Simulation summary

compound; symmetry; system; method; mixing energy [meV/atom]; ΔH_mix/[x(1 − x)] [eV per shared site]; net spin magnetic moment per atom [Bohr magnetons per atom]; ρ_calc [g/cm^3]; relative volume of mixing ΔV_mix/V_Vegard [%]
Fe2.25Cu0.75Sn; P63/mmc; random alloy; r2SCAN; 50.0; 0.356; 1.52; 8.53; 0.6